Pb4O2(SO4)(OH)2 [P-1]
functional: r2SCAN+rVV10 shifted to the HSE06 gap
principal index of refraction at λ = 589 nm with vibration direction 14° from c: 2.04
589 nm index of refraction with vibration direction approximately normal to (100): 2.11
refractive index at 589 nm for light polarized at 4° to b: 2.13

CuNiGe$_{3}$O$_{8}$ [Cm], -1.5% biaxial strain parallel to (100)
functional: DFT-HSE06
maximum site-projected spin moment: 1.737 μ_B
average in-plane stress (tensile positive): -7.077 GPa

sodium tetrafluoroaluminate [Cmcm]
functional: DFT-r2SCAN
B$_{0}$: 74 GPa

ordered MgSe$_{0.75}$S$_{0.25}$ [R3m], T = 300 K
functional: r2SCAN+rVV10
median mean free path of heat carriers: 73 nm
median phonon group velocity (heat-carrying modes): 2.5 km/s
median relaxation time of heat-carrying phonons: 30 ps

RbGe$_{2}$SiP$_{3}$ [Pmc2$_{1}$]
functional: r2SCAN+rVV10
mean atomic volume: 26 Å³/atom

Co$_{6}$OF$_{11}$ [Amm2]
functional: r2SCAN+U
C11: 212 GPa
C12: 92.8 GPa
C13: 102 GPa
C22: 208 GPa
C23: 31.4 GPa
C33: 230 GPa

KNa2Mg2H7 [I4/mmm]
functional: r2SCAN+rVV10
mean atomic volume: 12 Å³/atom

Ba2YNbO6 [Fm-3m]
functional: DFT-r2SCAN
B$_{0}$: 148 GPa